Simulation summary

When a tetragonal WB(001)/hexagonal WS₂(0001) junction is calculated with r²SCAN+rVV10, the shortest interatomic distance across the interface is 2.52 Å and the interfacial dipole shift is 0.29 eV. When an orthorhombic FeB(110)/defect chalcopyrite ZnAl₂Te₄(100) junction is calculated with r²SCAN+rVV10, the shortest interatomic distance across the interface is 2.11 Å and the interfacial dipole shift is -0.20 eV. We ran r²SCAN+rVV10 on a cubic ZrMo₂(100)/orthorhombic perovskite BaTiO₃(010) junction and found that its shortest interatomic distance across the interface is 2.05 Å and its interfacial dipole shift is -0.13 eV. When P63/mmc AuSn(10-11) on Fm-3m PbS(100) is calculated with r²SCAN+rVV10, the shortest interatomic distance across the interface is 2.55 Å. We ran r²SCAN+rVV10 on P63/mmc Hf(10-11) on P21/c Ca3WO6(10-1) and found that its shortest interatomic distance across the interface is 2.06 Å and its interfacial dipole shift is 1.22 eV. When I4/mmm In(110) on P-3m1 La2O2Se(01-11) is calculated with r²SCAN+rVV10, the shortest interatomic distance across the interface is 2.32 Å and the interfacial dipole shift is 0.91 eV. When a cubic AuZn(110)/bixbyite Dy₂O₃(110) junction is calculated with r²SCAN+rVV10, the shortest interatomic distance across the interface is 1.99 Å and the interfacial dipole shift is 2.71 eV. When a face-centered cubic Pb(110)/cubic Y₃Al₅O₁₂(110) junction is calculated with r²SCAN+rVV10, the shortest interatomic distance across the interface is 2.16 Å. When a tetragonal MoO₂(101)/palmierite-type Ba₃P₂O₈(0001) junction is calculated with r²SCAN+rVV10, the shortest interatomic distance across the interface is 2.11 Å and the interfacial dipole shift is 3.41 eV. We ran r²SCAN+rVV10 on I4/mmm Hf3Te2(001) on Cmc21 K2Se3(010) and found that its shortest interatomic distance across the interface is 3.62 Å and its interfacial dipole shift is 0.90 eV. When Pm-3m HoHg(100) on P4/ncc Sr3SiO5(101) is calculated with r²SCAN+rVV10, the shortest interatomic distance across the interface is 2.06 Å and the interfacial dipole shift is 1.66 eV. When Fm-3m Al(111) on P-3m1 SrMg2As2(10-11) is calculated with r²SCAN+rVV10, the shortest interatomic distance across the interface is 2.64 Å and the interfacial dipole shift is 1.17 eV.